orthorhombic PdAgSbO₄ (Imma, orthorhombic) by r²SCAN -> electron effective mass mn* (density of states) 0.39 m0, CB effective density of states at 300 K 6.2e+18 cm⁻³, energy offset of the second conduction band from the first 0.86 eV, hole mass 1.7 m0, valence band DOS mass 2.7 m0, Nv at 300 K 1.1e+20 cm⁻³
triclinic C₂₈H₃₄N₄O₄ (P-1, triclinic) by r2SCAN+rVV10 -> electron effective mass mn* (density of states) 16 m0, CB effective density of states at 300 K 1.6e+21 cm⁻³, energy offset of the second conduction band from the first 0.69 eV, hole mass 6.6 m0, valence band DOS mass 7.9 m0, Nv at 300 K 5.6e+20 cm⁻³